{"compound": "Cu5LaPd7", "space_group": "Imm2", "method": "r2SCAN", "remark": "metallic, and in good metals electrons carry most of the heat", "K/G": 2.99, "speed of longitudinal sound waves [km s⁻¹]": 4.61, "shear sound velocity [km s⁻¹]": 2.22, "average sound velocity [km s⁻¹]": 2.49, "Debye temperature (ΘD) [K]": 301, "glass limit of κ_lat [W/m·K]": 0.83}
{"compound": "Rh2TiZr3", "space_group": "P4mm", "method": "r2SCAN", "hyperbolic bandwidth [eV]": 0.00, "absorptive part ε2 of the interband dielectric function averaged from 800 to 2500 nm": 46}
{"compound": "Mo2O4(P2O7)", "space_group": "Pnma", "system": "Ta on Mo's site, site 4c at 0.25 0.25 0.48", "method": "DD-RSH-CAM", "charge-state transition level (0/-) referenced to the VBM [eV]": 3.62, "charge-state transition level (0/-) under the CBM [eV]": 2.61}
{"compound": "cadmium diphosphide", "space_group": "I4122", "method": "HSE06 with spin–orbit coupling", "undoped Seebeck coefficient α at 900 K (scattering rate ∝ DOS) [uV/K]": -549}
{"compound": "NbO6PuSr2", "space_group": "C2/m", "method": "r2SCAN", "energy above the convex hull [meV atom⁻¹]": 13, "cohesive energy Ec [eV/atom]": 6.26, "D_calc [g/cm3]": 6.88, "ΔHf (incl. SOC) [eV/atom]": -3.226}
{"compound": "AlGeSe", "space_group": "R-3m", "method": "HSE06", "theoretical band gap [eV]": 1.39}
{"compound": "LuCoGa5", "space_group": "P4/mmm", "method": "r2SCAN", "principal EFG component Vzz at the Lu site [×10²¹ V/m²]": -2.44, "(Vxx − Vyy)/Vzz at the Lu site": 0.00, "magnitude of e²qQ/h at the Lu site [MHz]": 206, "max. NQR freq. (Lu) [MHz]": 44.2, "principal EFG component Vzz at the Co site [×10²¹ V/m²]": -0.20, "(Vxx − Vyy)/Vzz at the Co site": 0.00}
{"compound": "CuGaHg2Te4", "space_group": "Pmn21", "method": "HSE06+D3", "net magnetization [μB/atom]": 0.00}
{"compound": "CrTiVO6", "space_group": "P42nm", "method": "r2SCAN+U and HSE06", "remark": "has imaginary modes", "optical permittivity ε_opt": 7.39, "index of refraction (n)": 2.72, "birefringence": 0.190, "sub-gap reflectivity R": 0.214, "electronic part of the polarisability (αel) [Å³ per formula unit]": 14.6, "maximum polar-mode LO frequency ωLO [cm-1]": 807}
{"compound": "AgF6Fr2Y", "space_group": "Fm-3m", "method": "r2SCAN", "number of electrons in occupied 4d states per Ag atom": 10, "VBM-referenced center of mass of the occupied Ag 4d partial DOS [eV]": -0.62, "number of electrons in occupied 4d states per Y atom": 1.0, "VBM-referenced center of mass of the occupied Y 4d partial DOS [eV]": -4.09, "number of electrons in occupied 2p states per F atom": 5.7, "VBM-referenced center of mass of the occupied F 2p partial DOS [eV]": -3.27}
{"compound": "CO3Y4", "space_group": "P2/c", "method": "r2SCAN", "average Bader volume of Y [Å³]": 13.9, "average Bader volume of C [Å³]": 18.3, "average Bader volume of O [Å³]": 14.0}
{"compound": "BiSnY", "space_group": "Cmcm", "method": "r2SCAN+rVV10", "R at λ = 450 nm [%]": 52, "R at λ = 550 nm [%]": 52, "R at λ = 633 nm [%]": 57, "R at λ = 650 nm [%]": 58}
{"compound": "Ge2SSn2Te3", "space_group": "R3m", "method": "r2SCAN", "mh* (harmonic average over directions) [m_e]": 0.326}
{"compound": "Ge2NiYZn", "space_group": "I-4m2", "system": "(100) facet, film 8.0 angstroms in thickness", "method": "HSE06", "remark": "doubtful: it includes the strain energy of another functional's geometry", "surface energy per unit area [J m-2]": 1.40}
{"compound": "Sc12In3Ga", "space_group": "P4/mmm", "method": "r2SCAN", "plasma energy [eV]": 2.54, "RMS Fermi velocity [×10⁵ m/s]": 3.05, "ρ·λ [×10⁻¹⁶ Ω m²]": 25.4, "min. plasma freq. [eV]": 2.41, "maximum plasma energy ħω_p [eV]": 2.60, "resistivity × MFP along the best axis [×10⁻¹⁶ Ω m²]": 23.9}
{"compound": "F8Na2Ni3", "space_group": "C2/m", "method": "r2SCAN+U", "hole effective density of states (Nv) at 300 K [per cm³]": 5.9e+20, "ΔE to next VB (same spin) [eV]": 0.00, "energy separation between the spin-up and spin-down valence-band maxima [eV]": 0.05}
{"compound": "Sm2Zr2O7", "space_group": "Fd-3m", "method": "G0W0@r2SCAN", "remark": "4f levels left out", "G0W0-corrected r2SCAN minimum direct band gap [eV]": 5.47, "lowest direct bandgap relative to the fundamental bandgap (one-shot GW from r2SCAN) [eV]": 0.05}
{"compound": "Cl6CuFr", "space_group": "P-1", "method": "r2SCAN+rVV10", "energy above the convex hull [meV atom⁻¹]": 57, "D_calc [g/cm3]": 3.48, "ΔHf (incl. SOC) [eV/atom]": -0.931}
{"compound": "Cu6HfPd12", "space_group": "R-3", "method": "r2SCAN", "principal EFG component Vzz at the Hf site [×10²¹ V/m²]": -3.28, "(Vxx − Vyy)/Vzz at the Hf site": 0.00, "magnitude of e²qQ/h at the Hf site [MHz]": 267, "max. NQR freq. (Hf) [MHz]": 57.2, "principal EFG component Vzz at the Cu site [×10²¹ V/m²]": 0.71, "(Vxx − Vyy)/Vzz at the Cu site": 0.45}
{"compound": "Cd2CsNaSb2", "space_group": "P-3m1", "method": "PET-MAD-S 1.6 (machine-learned potential)", "elastic constant C44 [GPa]": 13.95, "polycrystalline Poisson's ratio ν (Hill average)": 0.241, "aggregate compressional wave velocity VP [km s⁻¹]": 2.869, "polycrystalline transverse sound velocity [km s⁻¹]": 1.676, "Debye temperature (elastic) [K]": 173.2}
{"compound": "hexagonal SrCuAs(10-10)/cubic BaSnO3(110) heterointerface, fit 3", "method": "r2SCAN+rVV10 with HSE06 band edges", "hole barrier from the film into the substrate [eV]": 3.16, "electron barrier from the substrate into the film [eV]": 1.10}
{"compound": "Ba2Nb6O21Te2", "space_group": "C2/m", "system": "(001) facet, top layer half a plane of O, then Ba", "method": "r2SCAN", "directionally averaged tensile surface stress [N/m]": -1.1}
{"compound": "AlPt5Sb", "space_group": "P4/mmm", "method": "r2SCAN", "average volume per atom [A^3/atom]": 16.7}
{"compound": "La3Sc5O12", "space_group": "Ia-3d", "method": "r2SCAN", "rms atomic displacement of lanthanum per Cartesian direction at 298 K [Å]": 0.071, "rms atomic displacement of scandium per Cartesian direction at 298 K [Å]": 0.069, "rms atomic displacement of oxygen per Cartesian direction at 298 K [Å]": 0.084}
{"compound": "ZrMnSi", "space_group": "Pnma", "system": "double counting: fixed, bands: pbesol, kelvin: 600", "method": "PBEsol+DMFT at 600 K with a fixed double counting, paramagnetic", "gap in the paramagnetic DMFT spectral function [eV]": 0.0, "maximum single-axis long-lived local moment of the paramagnetic phase from DMFT [μB]": 1.70, "largest DMFT instantaneous local moment m_inst along the spin quantisation axis [μB]": 2.51}
{"compound": "Nb2NiZn3", "space_group": "P63/mmc", "method": "r2SCAN", "net magnetization [μB/atom]": 0.19}
{"compound": "C10H12ClNO", "space_group": "P-1", "method": "r2SCAN with spin–orbit coupling", "magnitude of the valence-band spin splitting [meV]": 0.00, "valence-band spin-splitting strength αv [eV Å]": 0.00, "CB spin splitting [meV]": 0.00, "k-linear conduction-band spin-splitting coefficient [eV Å]": 0.00}
{"compound": "Sc3Zr3RhTe2", "space_group": "P-62m", "method": "r2SCAN", "reflectance dip wavelength [nm]": 400, "reflectivity at the dip wavelength [%]": 43}
{"compound": "IrPTe", "space_group": "Pbca", "system": "electrons", "method": "r2SCAN with spin–orbit coupling", "remark": "The undoped crystal's own electrons and holes change the coefficient by 10 μV/K or more up to 10¹⁸ per cm³ at 900 K, and the second set's often at heavier doping and lower temperature too. Those values hang on the gap, and on giving electrons and holes the same relaxation time. r2SCAN usually makes a gap too narrow. HSE06 gives these bands a gap of 1.54 eV", "absolute Seebeck coefficient S(T = 600 K) at doping level N = 1e+18 cm⁻³ [uV/K]": -582, "absolute Seebeck coefficient S(T = 600 K) at doping level N = 1e+19 cm⁻³ [uV/K]": -385, "absolute Seebeck coefficient S(T = 600 K) at doping level N = 1e+20 cm⁻³ [uV/K]": -199, "absolute Seebeck coefficient S(T = 600 K) at doping level N = 1e+21 cm⁻³ [uV/K]": -75}
{"compound": "La3PdGa5O14", "space_group": "P321", "system": "electrons", "method": "r2SCAN with spin–orbit coupling", "remark": "The electrons are so heavy that they may hop rather than move in bands, which the calculation assumes", "maximum power factor divided by relaxation time at 300 K [×10¹⁰ W/(m K² s)]": 9.6, "maximum power factor divided by relaxation time at 600 K [×10¹⁰ W/(m K² s)]": 11, "maximum power factor divided by relaxation time at 900 K [×10¹⁰ W/(m K² s)]": 11}
{"compound": "MnPt9Sb2", "space_group": "P4/mmm", "method": "r2SCAN", "size of the spin moment per manganese atom with spin-orbit interaction included [μB]": 4.22, "total spin moment M_spin with spin–orbit coupling (SOC) [μB per formula unit]": 5.14}
{"compound": "Ga3Ni4SnSr2", "space_group": "P-4m2", "method": "r2SCAN", "compression modulus [GPa]": 85}